DFT results

Calculations on a Zn substitutional on Cu in CuMg2GaS4 (I-42m) (growth conditions giving the lowest defect formation energy) with r²SCAN with HSE06 band edges (remark: further charges may be stable) yield an E_form (E_F at midgap) of 0.19 eV.